Simulation summary

formula	space group	theory	remark	result
orthorhombic HgTl₂S₂	Pnnm	r2SCAN meta-GGA	-	magnetic moment per formula unit 0.00 μB
orthorhombic gadolinium copper oxide (Gd₂CuO₄)	Cmce	r2SCAN meta-GGA	-	total spin moment per formula unit 0.00 μB
Ti2TaInC2	P63/mmc	r2SCAN meta-GGA	-	magnetic moment 0.00 μB per formula unit
SrCrTi(PO4)3	R3c	r2SCAN+U	-	magnetic moment per formula unit 0.00 μB
cubic perovskite CsCaBr3	Pm-3m	r2SCAN0	-	magnetic moment 0.00 μB/formula unit
orthorhombic FeMnTaScSi₂	Pmc2₁	r2SCAN meta-GGA	-	total magnetic moment 4.69 μB/formula unit
tetragonal Ga₄Ru₅Sc	P4/mmm	r2SCAN meta-GGA	-	magnetic moment 0.58 μB/formula unit
monoclinic Mg₅CaO₆	C2/m	r2SCAN meta-GGA	-	total magnetic moment per formula unit 0.00 μB
tetragonal RuMnSe₂	P4̄m2	MS0	doubtful; other calculations of this phase find no net moment	net magnetic moment 2.28 μB per formula unit
rhombohedral Fe₂MnCoO₆	R3	HSE06 hybrid DFT	-	magnetic moment per formula unit 0.00 μB
triclinic Mn₃MoAs₃	P1̄	r2SCAN+rVV10	-	net magnetic moment 7.19 μB per formula unit
monoclinic MoZrTi₂Se₈	C2/m	rVV10	another spin order may be lower	total magnetic moment 1.71 μB per formula unit